Computed values

[DFT (PBEsol)] Li2InAlSe2S2 (C2): volume of the unit cell = 356.8 Å³, number of formula units Z = 2
[MACE-MPA-0 (machine-learned potential)] Sr₄ZnCdSi₄O₂S₁₂ (P4̄): cell volume = 563.0 Å³, number of formula units Z = 1
[RPBE] ZrHfSiGe (Pm): cell volume V = 148.4 Å³, number of formula units Z = 2, volume per atom = 18.55 Å³
[PET-OMat-S+D3(BJ) (machine-learned potential)] KTlCdHfS4 (I222): unit cell volume (16 atoms) = 397.4 Å³, volume per atom = 24.84 Å³
[rev-vdW-DF2] In₃B₅N₅P₃ (P3m1): unit cell volume (Z = 1) = 196.0 Å³
[HSE06+D3] TiSHI (R3m): volume of the unit cell (hexagonal axes) = 205.0 Å³, number of atoms in the cell = 12
[r2SCAN meta-GGA] CuMg₂InS₄ (I4̄2m): volume of the conventional unit cell = 351.0 Å³, number of atoms in the cell = 16
[DFT (PBEsol)] CaLaSe₂ (P4/mmm): unit cell volume = 105.8 Å³, number of atoms in the cell = 4
[r2SCAN+rVV10] CsKAg₂Te₂ (P3̄m1): unit cell volume = 201.4 Å³, number of formula units Z = 1
[MACE-MPA-0 (machine-learned potential)] Sc₆FeTe₂ (P6̄2m): volume of the conventional unit cell = 198.5 Å³, number of formula units Z = 1
[r2SCAN+rVV10] Tl₂BaThBr₈ (Pmmm): unit cell volume = 424.1 Å³, number of formula units Z = 1
[MACE-MPA-0 (machine-learned potential)] LaMn₄Al₈ (I4/mmm): unit-cell volume (26 atoms) = 406.7 Å³